{"formula": "CaMg2N2", "sg": "P-3m1", "xc": "PET-OMAD-S (machine-learned potential)", "absolute entropy at 298.15 K [J/(mol K)]": 87.80}
{"formula": "ordered Sc₀.₅Ga₀.₅N", "sg": "R3̄m", "xc": "PBEsol", "absolute entropy at 298.15 K [J/(mol K)]": 36.28}